First-principles data

r2SCAN+U gives Ca₂CoFeO₆ in P2₁/c a unit cell volume (20 atoms) of 212.6 Å³.

HSEsol predicts that HgCdSBr in Cmmm has a unit cell volume (32 atoms) of 856.6 Å³.

DFT-PBE predicts that rutile osmium dioxide has a unit cell volume (6 atoms) of 65.16 Å³.

PET-MAD-S 1.6 (machine-learned potential) predicts that Li₂HgSe in Fm-3m has a unit cell volume (Z = 4) of 310.6 Å³.

MACE-MPA-0 (machine-learned potential) gives Cs2K3LiO2Te in P-4m2 a unit cell volume of 303.7 Å³, a number of atoms in the cell of 9 and a volume per atom of 33.74 Å³.

DFT (r2SCAN) gives PtAu3 in R-3m a unit cell volume (hexagonal axes) of 202.6 Å³ and a number of atoms in the cell of 12.

DFT (r2SCAN) gives Ge3(BO3)N3 in P63/m a unit cell volume of 248.0 Å³ and a number of atoms in the cell of 20.

r2SCAN+rVV10 predicts that NaTl₂BiF₆ in Fm-3m has a unit cell volume (40 atoms) of 700.4 Å³.

r2SCAN+rVV10 predicts that CsAgCu2S2 in C2/m has a unit cell volume (Z = 2) of 327.7 Å³.

MACE-MPA-0 (machine-learned potential) gives wurtzite gallium antimonide in P6₃mc a unit cell volume (4 atoms) of 118.9 Å³ and a volume per atom of 29.72 Å³.

DFT-PBE gives Ti₂CN in Fd-3m a unit cell volume of 631.7 Å³, a number of formula units Z of 16 and a volume per atom of 9.870 Å³.

rev-vdW-DF2 gives B₂Te₅ in I4/m a unit cell volume of 378.6 Å³ and a number of atoms in the cell of 14.

PBEsol+D3(BJ) predicts that Na4BrCl3 in Pm-3m has a unit cell volume of 175.3 Å³, a number of atoms in the cell of 8 and a volume per atom of 21.91 Å³.

SevenNet-l3i5 (machine-learned potential) gives Zn₅Ag₃Al₄ in Cm a unit cell volume of 394.7 Å³ and a number of formula units Z of 2.

optB88-vdW gives ScPtPdZn in I-4m2 a unit cell volume of 128.3 Å³, a number of atoms in the cell of 8 and a volume per atom of 16.03 Å³.

PET-MAD-S 1.6 (machine-learned potential) gives Zr₃HfTi₂Pd₆ in Cmmm a unit cell volume of 420.0 Å³ and a number of formula units Z of 2.